Simulation summary

Q: What does r2SCAN+rVV10 give for amorphous 62Al₂O₃–38Nb₂O₅ (mol%) (remark: a learned potential made the glass)?
A: The gravimetric density is 3.910 g cm⁻³, the modulus of elasticity is 121.110 GPa, the average number of nearest neighbors per cation is 5.044, the mean bond length is 1.890 Å and the E_form is -3.040 eV atom⁻¹.